Computed values

[PET-MAD-S 1.6 (machine-learned potential)] HfVCSi in Pmn21: incompressibility = 155 GPa
[mBEEF] Ca2Sc2O5 in P4/mmm: CBM effective mass = 0.82 m₀
[r²SCAN + SOC] HfZr2Pd4Sb4 in I-42m, holes in the valence band (remark: The undoped crystal's own electrons and holes change the coefficient by 10 μV/K or more up to 10¹⁸ per cm³ at 600 K and up to 10¹⁹ at 900 K, and the second set's often at heavier doping and lower temperature too. Those values hang on the gap, and on giving electrons and holes the same relaxation time. HSE06 gives these bands a gap of 0.77 eV): S (900 K, doping 1e+18 cm⁻³) = 38 uV/K, S (900 K, doping 1e+19 cm⁻³) = 429 uV/K, S (900 K, doping 1e+20 cm⁻³) = 339 uV/K, S (900 K, doping 1e+21 cm⁻³) = 154 uV/K
[DFT (r2SCAN)] Ca2Pd4Sb3 in Cmce: unscreened plasma energy of the conduction electrons = 3.36 eV, unscreened plasma energy (minimum over polarisation directions) = 3.13 eV, lowest volume plasmon energy E_p = 12.29 eV, Q_LSP (−ε′/ε″) at 633 nm = 0.27, α_s (opaque sample) = 42 %, luminous transmittance T_lum for a 10 nm thin film = 41 %
[DFT-PBEsol] ordered Hg0.25Zn0.75S in P3m1: lowest ω_opt(Γ) (< 0 if imaginary) = 30.78 cm⁻¹, lattice thermal conductivity at 300 K, averaged over x, y and z = 3.922 W m-1 K-1, lattice thermal conductivity κ_⊥ (normal to c) at 300 K = 4.928 W m-1 K-1
[r²SCAN+rVV10] La2YCoBi in P4/mmm: electron occupation of the 3d subshell per cobalt atom = 7.9, band center ε_3d − E_F of occupied Co states = -2.38 eV, electron occupation of the 6s subshell per bismuth atom = 1.7, band center ε_6s − E_F of occupied Bi states = -11.05 eV, electron occupation of the 6p subshell per bismuth atom = 3.8, band center ε_6p − E_F of occupied Bi states = -2.66 eV
[DFT (r2SCAN)] Mg2Rh5B4 in Fmmm: CIELAB lightness L* = 74, a* coordinate in CIELAB color space = 4, CIE b* = 2, CIELAB chroma C* = 4
[r²SCAN+rVV10] Sn–Ga–In–O glass (14.1 at.% Sn, 11.9 at.% Ga, 11.2 at.% In and 62.8 at.% O) (remark: a learned potential made the glass): Cahill-Watson-Pohl minimum thermal conductivity at T = 300 K = 0.95 W m-1 K-1, Cahill-Pohl minimum thermal conductivity at high temperature = 1.1 W m-1 K-1, longitudinal acoustic (LA) sound velocity v_LA = 5.21 km s⁻¹, S-wave velocity = 2.64 km s⁻¹
[r²SCAN+rVV10] NH4BF4 in Pnma: elastic modulus c11 = 32.9 GPa, elastic modulus c12 = 27.0 GPa, elastic modulus c13 = 14.0 GPa, elastic modulus c22 = 36.8 GPa, elastic modulus c23 = 15.0 GPa, elastic modulus c33 = 45.9 GPa
[DFT (r2SCAN)] Cs5CuO2Te in P4/mmm, under an applied pressure of 1 GPa (remark: without LO-TO splitting): top zone-centre optical mode = 627 cm⁻¹
[DFT (r2SCAN)] BaIn2Ge6As2 in P63/mmc, (10-10) surface: work function φ = 3.69 eV
[DFT (r2SCAN)] WRhPd in Cmcm: elastic modulus c44 = 84.9 GPa, elastic modulus c55 = 98.1 GPa, elastic modulus c66 = 113 GPa